crystal, space group, system, theory, remark, result
C9H12N2O7S, "P-1, No. 2", -, r2SCAN+rVV10, -, DOS effective mass m_d* of the conduction band 12 m0; effective density of states at the conduction band edge at room temperature 1.1e+21 cm⁻³; E_CB2 − E_CB1 0.28 eV; hole effective mass 13 m0; hole DOS effective mass 12 m0; valence band effective density of states N_v at room temperature 9.8e+20 cm⁻³
AgScCr2O7, "C2, No. 5", -, r2SCAN+U, -, electron occupation of the 2p subshell per oxygen atom 4.8; centroid of the occupied O 2p PDOS (E_F = 0) -4.30 eV
RaFe2Se3, "Pm, No. 6", -, r2SCAN+rVV10, -, conduction-band effective mass 8.40 m0
MgIn2Br3Cl, Immm, -, r2SCAN + spin-orbit coupling, -, spin-orbit-induced spin splitting in the valence band 0.00 meV; spin-splitting parameter α of the valence band 0.00 eV Å; spin-splitting energy ΔE (CB) 0.00 meV; spin-splitting coefficient α_CB 0.00 eV Å
a-Sn0.56In0.2Si0.15Ga0.09O1.855, -, -, r2SCAN+rVV10, a learned potential made the glass, Cahill–Pohl κ_min at room temperature 0.98 W/m-K; Cahill–Pohl κ_min in the high-temperature limit 1.1 W/m-K; v_L 5.30 km/s; transverse sound velocity 2.77 km/s
Sr2Pt3O8, "C2/m, No. 12", electrons, HSE06 + spin-orbit coupling, -, thermopower S with 1e+18 carriers/cm³ at 600 K -736 μV/K; thermopower S with 1e+19 carriers/cm³ at 600 K -537 μV/K; thermopower S with 1e+20 carriers/cm³ at 600 K -339 μV/K; thermopower S with 1e+21 carriers/cm³ at 600 K -144 μV/K
CaMgPb2P4, Ama2, -, MACE-MPA-0 (machine-learned potential), -, B_0 36 GPa
Zn3Se2S, Cc, "Zn vacancy, site 4a at 0.02 0.42 0.01", r2SCAN with HSE06 band edges, -, number of unpaired electrons (q = +2) 0.00; number of unpaired electrons (q = -1) 1; number of unpaired electrons (q = -2) 0.00
SnGe3Te4, R3m, -, Boltzmann equation in r2SCAN+rVV10, -, "proportion of κ_L due to wave-like phonon tunnelling at room temperature (Boltzmann equation, r2SCAN) 7.67 %; κ_lat anisotropy (most conductive over least conductive direction) at room temperature in r2SCAN with a dispersion correction 1.23; smallest principal value of the lattice thermal conductivity tensor at room temperature from r²SCAN with van der Waals interactions 2.03 W/m-K; average frequency-normalised phonon broadening at room temperature from r2SCAN including dispersion interactions 2.1 %; isotropic average of the lattice thermal conductivity tensor at room temperature (Boltzmann transport, r2SCAN meta-GGA) 2.35 W/m-K"
HoAgS2, "P4_32_12, No. 96", -, r2SCAN meta-GGA, -, V_zz at the Ag nucleus -12.4 ×10²¹ V/m²; EFG asymmetry parameter η at the Ag site 0.46
KCaIBr2, "Cmcm, No. 63", -, r2SCAN+rVV10, -, formation enthalpy -2.1 eV per atom
Na4HF3, Pm-3m, -, DFT-LDA, -, computed minimum vertical band gap 5.154 eV
CaYIn, P63/mmc, -, r2SCAN meta-GGA, -, real relative permittivity (n² − k²) at 633 nm -8.2; imaginary permittivity ε″ at 633 nm 19
Ag2AuAlF6, "C2/m, No. 12", -, r2SCAN meta-GGA, -, E_hull 47 meV/atom; E_coh per atom 3.97 eV per atom; volumetric mass density 6.79 g/cm3; formation energy with SOC -2.160 eV per atom
Co2Pt2PdNi, P4mm, -, DFT (PBEsol), -, mean density of states in a window of roughly ±0.2 eV centred on E_F 1.099 states/eV per atom; spin polarization P close to the Fermi level -59.92 %; maximum spin magnetic moment on a single atom 1.890 μ_B
Ba7SrS8, "P-6m2, No. 187", -, r2SCAN meta-GGA, -, reciprocal of the direction-averaged inverse hole effective mass 0.526 m0; formation energy referenced to the P63/mmc phases of BaS and SrS 7.504 meV/atom
Sr3CaRh, C2/m, -, r2SCAN meta-GGA, -, imaginary part of the interband dielectric function at 3 eV 4.9; imaginary part of the interband dielectric function at 5 eV 1.7
sodium lutetium sulfide, "R-3m, No. 166", -, r2SCAN meta-GGA, -, Lu–S nearest-neighbor distance 2.69 Å; Na–S nearest-neighbor distance 2.89 Å
HfTi3N2, "Imma, No. 74", -, vdW-DF3-opt2, -, average volume per atom 13 Å³ per atom
RbSbCl2F2, "P2/c, No. 13", -, r2SCAN+rVV10, -, hole mass m_h at 3 degrees from [101] 0.97 m0; hole mass m_h at 20 degrees from [10−1] 6.3 m0; m_h* along b 6.6 m0
EuMnO3, Pnma, -, LAK, -, magnetic moment per atom 2.0 μB per atom
HoCoGe, Pnma, -, r2SCAN meta-GGA, -, C11 174 GPa; C12 34.9 GPa; C13 45.7 GPa; C22 180 GPa; C23 70.3 GPa; C33 126 GPa
"tetragonal ZnSnP2(100) on a cubic CdS(100) substrate, lattice match 2", -, -, r2SCAN+rVV10 with HSE06 band edges, not checked against measurements, VBO (film − the substrate) 0.71 eV; CBO (film − the substrate) 0.31 eV
Sc2Nb, "C2/m, No. 12", -, r2SCAN meta-GGA, -, C11 138 GPa; C12 38.8 GPa; C13 57.7 GPa; C22 152 GPa; C23 46.7 GPa; C33 158 GPa